Calculated properties

Calculations on tetragonal In₂MgTe₄ (space group I4̄2m) with r2SCAN+rVV10 yield a shear modulus of 14.5 GPa, a Young's modulus of 37.3 GPa, a Poisson ratio of 0.29, a density of 5.17 g/cm³, a hydrostatic bulk modulus of 28.7 GPa and a universal anisotropy index of 1.2. In the lab, it shows a density of 5.39 g/cm³ (β-Cu2HgI4 type).
Calculations on triclinic Cr₂Ho₂O₇ (space group P1) with r2SCAN+U yield a shear modulus of 88 GPa and a Young's modulus of 226 GPa.